## BaMgPt$_2$In intermetallic in I$\bar{4}$m2
r2SCAN meta-GGA results
energy above the convex hull: 27 meV atom⁻¹
cohesive energy: 4.33 eV atom⁻¹
DOS at the Fermi level: 0.46 per eV per atom
bare Sommerfeld coefficient: 5.40 mJ/(mol K²)
calculated density: 9.45 g cm⁻³
ΔE$_f$ with SOC: -0.800 eV atom⁻¹

## Rh$_3$Sn intermetallic in I4/mmm
r2SCAN meta-GGA results
energy above the convex hull: 21 meV atom⁻¹
cohesive energy: 5.16 eV atom⁻¹
DOS at the Fermi level: 0.89 per eV per atom
bare Sommerfeld coefficient: 8.36 mJ/(mol K²)
calculated density: 11.73 g cm⁻³
ΔE$_f$ with SOC: -0.266 eV atom⁻¹

## Mn2C in Pbcn
r2SCAN meta-GGA results
energy above the convex hull: 25 meV atom⁻¹
cohesive energy: 4.74 eV atom⁻¹
DOS at the Fermi level: 0.52 per eV per atom
bare Sommerfeld coefficient: 3.66 mJ/(mol K²)
calculated density: 6.43 g cm⁻³

## MgZr$_2$Rh$_5$B$_2$ (magnesium zirconium rhodium boride) in P4/mbm
r2SCAN meta-GGA results
energy above the convex hull: 21 meV atom⁻¹
cohesive energy: 6.10 eV atom⁻¹
DOS at the Fermi level: 0.31 per eV per atom
bare Sommerfeld coefficient: 7.2 mJ/(mol K²)
calculated density: 9.00 g cm⁻³

## TiMo2Te6 in C2/m
r²SCAN+rVV10 results
energy above the convex hull: 69 meV atom⁻¹
cohesive energy: 3.96 eV atom⁻¹
DOS at the Fermi level: 0.35 per eV per atom
bare Sommerfeld coefficient: 7.47 mJ/(mol K²)
calculated density: 6.97 g cm⁻³
ΔE$_f$ with SOC: -0.409 eV atom⁻¹

## Sr$_3$In$_8$Ga$_3$ intermetallic in Immm
r2SCAN meta-GGA results
energy above the convex hull: 67 meV atom⁻¹
cohesive energy: 2.75 eV atom⁻¹
DOS at the Fermi level: 0.38 per eV per atom
bare Sommerfeld coefficient: 12.6 mJ/(mol K²)
calculated density: 6.20 g cm⁻³

## U$_2$NpPuS$_4$ (uranium neptunium plutonium sulfide) in P$\bar{1}$
r2SCAN meta-GGA results
energy above the convex hull: 3 meV atom⁻¹
cohesive energy: 5.73 eV atom⁻¹
DOS at the Fermi level: 0.44 per eV per atom
bare Sommerfeld coefficient: 8.32 mJ/(mol K²)
calculated density: 10.19 g cm⁻³
ΔE$_f$ with SOC: -1.896 eV atom⁻¹

## TiPtGa intermetallic in P6$_3$/mmc
r2SCAN meta-GGA results
energy above the convex hull: 17 meV atom⁻¹
cohesive energy: 5.29 eV atom⁻¹
DOS at the Fermi level: 0.43 per eV per atom
bare Sommerfeld coefficient: 3.06 mJ/(mol K²)
calculated density: 11.33 g cm⁻³
ΔE$_f$ with SOC: -0.883 eV atom⁻¹